Computed values

crystal, symmetry, method, result
Hf3ZrPt2 intermetallic, P4mm, r2SCAN, interband ε2 at 3 eV 16; interband ε2 at 5 eV 12
silver telluride (Ag2Te3), Immm, r²SCAN+rVV10, interband ε2 at 0.5 eV 44; interband ε2 at 0.75 eV 32; interband ε2 at 1 eV 12; interband ε2 at 1.25 eV 6.6; interband ε2 at 1.5 eV 4.6; interband ε2 at 2 eV 2.3
YPtAgAu, F-43m, r2SCAN, interband ε2 at 0.5 eV 25; interband ε2 at 0.75 eV 101; interband ε2 at 1 eV 62; interband ε2 at 1.25 eV 26; interband ε2 at 1.5 eV 13; interband ε2 at 2 eV 5.4
barium palladium nitride (BaPdN), P42/mmc, r2SCAN, interband ε2 at 0.5 eV 18; interband ε2 at 0.75 eV 12; interband ε2 at 1 eV 4.8; interband ε2 at 1.25 eV 2.6; interband ε2 at 1.5 eV 2.5; interband ε2 at 2 eV 3.3
barium copper gold antimonide (Ba2CuAuSb2), P-6m2, r²SCAN+rVV10, interband ε2 at 0.5 eV 6.9; interband ε2 at 0.75 eV 3.7; interband ε2 at 1 eV 3.8; interband ε2 at 1.25 eV 4.3; interband ε2 at 1.5 eV 8.2; interband ε2 at 2 eV 23
La6AgAl5, Cmmm, r2SCAN, interband ε2 at 0.5 eV 33; interband ε2 at 0.75 eV 28; interband ε2 at 1 eV 37; interband ε2 at 1.25 eV 42; interband ε2 at 1.5 eV 35; interband ε2 at 2 eV 22
β-Ga2Au7, -, r2SCAN, interband ε2 at 3 eV 8.8; interband ε2 at 5 eV 4.9
LaMg4Ag5 intermetallic, P4/mmm, r2SCAN, interband ε2 at 3 eV 4.4; interband ε2 at 5 eV 3.2
Ti3PtAl2C, Fd-3m, r2SCAN, interband ε2 at 3 eV 13; interband ε2 at 5 eV 10
YRhAu2 intermetallic, P4/mmm, r2SCAN, interband ε2 at 3 eV 20; interband ε2 at 5 eV 4.7
LaPd6Ga4 intermetallic, P-6m2, r2SCAN, interband ε2 at 3 eV 12; interband ε2 at 5 eV 7.2
MgAg2Zn3 intermetallic, Fmmm, r2SCAN, interband ε2 at 3 eV 10; interband ε2 at 5 eV 2.3